HfGeO₄ (hafnium germanate) (P2/c) by DFT (r2SCAN) -> volume of the unit cell 123.6 Å³, number of formula units Z 2, volume per atom 10.30 Å³
WZrSi2 (P21/m) by HSE12s -> volume of the unit cell (Z = 2) 125.0 Å³, volume per atom 15.63 Å³
Cs1 F6 Rb1 Te1 (P3) by vdW-DF3-opt1 (remark: doubtful: it relaxed to a cell whose proportions differ from the given one's by over 8%) -> cell volume V 164.9 Å³, number of atoms in the cell 9
1T'-molybdenum ditelluride by rev-vdW-DF2 -> unit cell volume (12 atoms) 308.8 Å³, volume per atom 25.73 Å³
Nb3 Ni2 Si3 (Cmcm) by DFT (r2SCAN) -> volume of the unit cell (32 atoms) 444.8 Å³
Zn2SSe (I-42d) by hybrid DFT (HSE06) -> unit cell volume 344.0 Å³, number of formula units Z 4
Na1 O4 V1 Y1 (P-42₁m) by hybrid DFT (HSE06) -> conventional cell volume (28 atoms) 336.8 Å³, volume per atom 12.03 Å³
C1 Si5 (P3m1) by GFN1-xTB (tight binding) -> unit cell volume (Z = 1) 109.8 Å³, volume per atom 18.30 Å³
corundum-type vanadium sesquioxide (R-3c) by PET-OMat-S (machine-learned potential) (remark: doubtful: it relaxed to a cell whose proportions differ from the given one's by over 8%) -> conventional cell volume (hexagonal axes, 30 atoms) 321.8 Å³
K1 Sm1 Te2 (R-3m) by r²SCAN+rVV10 -> unit cell volume (hexagonal axes) 432.4 Å³, number of formula units Z 3
SnI₂ (tin(II) iodide) (R-3m) by rev-vdW-DF2 -> cell volume V (hexagonal axes, Z = 3) 369.5 Å³
Mg1 Mn1 Si1 (P4/nmm) by DFT (PBEsol) -> volume of the conventional unit cell 90.66 Å³, number of formula units Z 2
Al1 Ga3 Pt4 Sr2 (P-4m2) by DFT (PBEsol) -> cell volume V (10 atoms) 191.7 Å³, volume per atom 19.17 Å³
Ag2 Ba1 Si1 Te4 (I-42m) by r²SCAN+rVV10 -> conventional cell volume (16 atoms) 503.5 Å³
SrLuAgS3 (C2/m) by DFT (r2SCAN) -> unit cell volume (24 atoms) 543.6 Å³
Cr1 Mo1 V2 (Cmmm) by SevenNet-0 (machine-learned potential) -> unit cell volume (Z = 2) 107.7 Å³
Ba2 Cr1 F6 (I4/mmm) by DFT (r2SCAN) -> volume of the conventional unit cell 278.5 Å³, number of formula units Z 2, volume per atom 15.47 Å³
NaPa2TaO8 (C2) by r²SCAN+rVV10 -> unit cell volume (24 atoms) 295.0 Å³
H7 Re1 Sr3 (P6₃/mmc) by DFT (PBEsol) -> cell volume V (22 atoms) 329.2 Å³, volume per atom 14.96 Å³
rock-salt europium monoxide by PBE0 -> unit cell volume 134.6 Å³, number of formula units Z 4
Ba2 Cu1 In1 S4 (P2₁) by DFT (r2SCAN) -> volume of the unit cell 435.5 Å³, number of formula units Z 2
Hf1 O8 Ti1 Zr2 (P-42m) by DFT (PBEsol) -> unit-cell volume 128.2 Å³, number of formula units Z 1
Ag1 Pd1 Zr1 (I4mm) by MACE-MPA-0 (machine-learned potential) -> volume of the conventional unit cell 111.2 Å³, number of formula units Z 2
Ba3Bi2TeO9 (P-3c1) by optB86b-vdW -> unit-cell volume 496.2 Å³, number of atoms in the cell 30